## Hg2Mg2SeTe3 in Cm
PET-OMat-S (machine-learned potential) results
unit cell volume: 545.3 Å³
number of atoms in the cell: 16
volume per atom: 34.08 Å³

## tin disulfide in Fd-3m
DFT-PBE results
volume of the unit cell: 1173 Å³
number of atoms in the cell: 48